face-centered cubic Pt | PBE | unit-cell volume (4 atoms) 62.62 Å³
TaNbO<sub>5</sub> in No. 10 | PET-MAD-S 1.6 (machine-learned potential) | cell volume 193.2 Å³ | number of atoms in the cell 14 | volume per atom 13.80 Å³
InGaAlAs<sub>3</sub> in No. 156 | MACE-MPA-0 (machine-learned potential) | unit-cell volume (Z = 1) 152.5 Å³
CaBeF4 in I41/a | r²SCAN | volume of the unit cell (24 atoms) 259.4 Å³
ordered K<sub>0.5</sub>Na<sub>0.5</sub>CaClBr<sub>2</sub> in No. 38 | r²SCAN | unit cell volume 586.7 Å³ | number of atoms in the cell 20 | volume per atom 29.33 Å³
Cu<sub>2</sub>InGaTe<sub>4</sub> in No. 82 | PBEsol | unit cell volume 451.1 Å³ | number of formula units Z 2
Cu<sub>3</sub>RhAl<sub>4</sub> in No. 229 | r2SCAN-L | unit cell volume (16 atoms) 209.3 Å³
InBN<sub>2</sub> in No. 187 | rev-vdW-DF2 | unit-cell volume (12 atoms) 154.2 Å³ | volume per atom 12.85 Å³